DFT results

- Y₁₀CoAl₃ (P6₃/mmc): r²SCAN states at the Fermi level 0.77 per eV per atom
- ScCo5Al4 (P4/mmm): r²SCAN states at the Fermi level 0.27 per eV per atom
- Sc₅O₇ (C2/m): r²SCAN states at the Fermi level 0.12 per eV per atom
- Fe3Rh13 (Amm2): r²SCAN states at the Fermi level 1.03 per eV per atom
- Zr₅RhZn₄ (P4/mmm): r²SCAN states at the Fermi level 0.42 per eV per atom
- Ba₂Pd₄Al₃ (Cmce): r²SCAN states at the Fermi level 0.45 per eV per atom
- TaV₅Cr₆ (Cmmm): r²SCAN states at the Fermi level 0.91 per eV per atom
- Mg2InSn (P4/mmm): r²SCAN states at the Fermi level 0.37 per eV per atom
- La₆IrIn₃ (Pnnm): r²SCAN states at the Fermi level 0.73 per eV per atom
- TaAl₅ (P6₃22): r²SCAN states at the Fermi level 0.54 per eV per atom
- CrFeCoNi (Pm): r²SCAN states at the Fermi level 0.72 per eV per atom
- ordered Zr₁.₅Ti₀.₅Rh (P4/mmm): r²SCAN states at the Fermi level 0.72 per eV per atom
- Li₂Mg₂Rh₂InGa (P-4m2): r²SCAN states at the Fermi level 0.40 per eV per atom
- Y6Ge2AsTe3 (C2/m): r2SCAN+rVV10 states at the Fermi level 0.19 per eV per atom
- NdGa (Cmcm): r²SCAN states at the Fermi level 0.78 per eV per atom
- Ag₅Zn₂Ga₅ (C2/m): r²SCAN states at the Fermi level 0.27 per eV per atom